Computed values

compound	space group	case	functional	remark	result
ScAm2TaO6	P21/c, No. 14	-	r²SCAN	-	electrons per atom (filled shells, Sc 3d) 1.2; band centre from the valence band top (filled shells, Sc 3d) -5.98 eV; electrons per atom (filled shells, Am 6d) 0.9; band centre from the valence band top (filled shells, Am 6d) -6.01 eV; electrons per atom (filled shells, Am 5f) 6.8; band centre from the valence band top (filled shells, Am 5f) -0.26 eV
Mg3Pd4Sn2	P-3m1, No. 164	-	r²SCAN	-	theoretical band gap 0.0 eV
Li2(N2H4)(BH4)2	P212121, No. 19	-	r2SCAN+rVV10	-	energy above hull 121 meV/atom; cohesive energy 3.28 eV/atom; density 0.88 g/cm³
NbTa2	Fd-3m, No. 227	-	vdW-DF3-opt2	-	volume 19 Å³ per atom
RhPd3Ge2	Pmc21, No. 26	-	r²SCAN	-	electrons per atom (filled shells, Ge 4p) 2.7; band centre from the Fermi level (filled shells, Ge 4p) -4.38 eV
Ba4MgSi2N6	Fddd, No. 70	-	r²SCAN	-	bulk modulus 81 GPa
BaAg2Si2	I4/mmm, No. 139	+2% biaxial strain in the (110) plane, other dimensions held	HSE06	-	theoretical band gap 0.0 eV
Ag2BeSnS4	I-4	(103) surface, ending in S over Be and, on the other side, ending in Sn over S	r²SCAN	-	mean surface energy 0.57 J/m²; mean tensile surface stress averaged over directions 0.2 N/m
Ca3Cu3Ge	C2/m, No. 12	-	r²SCAN	-	nearest neighbours (Cu–Cu) 2.41 Å; nearest neighbours (Cu–Ge) 2.46 Å; nearest neighbours (Ca–Cu) 2.97 Å
K2LaBiSe4	P2/m, No. 10	-	PBEsol	-	static dielectric constant 22
BaTa2N4	Cc	electrons	HSE06 + SOC	-	Seebeck coefficient at 600 K (doping 1e+18 per cm³) -737 μV/K; Seebeck coefficient at 600 K (doping 1e+19 per cm³) -538 μV/K; Seebeck coefficient at 600 K (doping 1e+20 per cm³) -342 μV/K; Seebeck coefficient at 600 K (doping 1e+21 per cm³) -158 μV/K
normal spinel MgAl2O4	-	on the r2SCAN structure	B3LYP	-	theoretical band gap 7.7 eV
Ba3Sc2S6	I4/mmm, No. 139	-	r2SCAN + SOC	-	undoped Seebeck coefficient (900 K) 132 μV/K
monoclinic ZrO2	P21/c	Ca on Zr's site next to Cl on O's site	HSE06	the host may rearrange around Ca_Zr–Cl_O(+1)	metastable transition level above valence band (+1/0) 1.51 eV; metastable transition level below conduction band (+1/0) 3.69 eV
Ruddlesden-Popper K3Zn2F7	-	potassium on the zinc site	r2SCAN with HSE06 band edges	further charges may be stable	emission width at 300 K (electron capture at charge 0) 0.80 eV
a-Si0.84Ca0.09B0.07O1.88	-	-	r2SCAN with HSE06's shift	a learned potential made the glass	theoretical Tauc gap 7.381 eV; refractive index at 633 nm 1.484